Na2TeO4 (sodium tellurate) (Pbcn)
functional: r2SCAN meta-GGA
unit cell volume: 363.4 Å³
number of atoms in the cell: 28
volume per atom: 12.98 Å³

KPtAu (Cmcm)
functional: r2SCAN meta-GGA
volume of the unit cell: 503.5 Å³
number of atoms in the cell: 24
volume per atom: 20.98 Å³